DFT results

Within r2SCAN+U, Na3SmMn3O3(AsO4)3 (P63/m) is found to have a total magnetization excluding 4f moments of 12.00 μB per formula unit and a μ₀M (excl. 4f moments) of 0.44 T.
Within r²SCAN, monoclinic Sr6ZnIn3 intermetallic (P21/m) is found to have a Sr 4d partial density of states at the Fermi level per eV per Sr atom of 0.38, a Zn 3d partial density of states at the Fermi level per eV per Zn atom of 0.005, an In 5s partial density of states at the Fermi level per eV per In atom of 0.038 and an In 5p partial density of states at the Fermi level per eV per In atom of 0.26.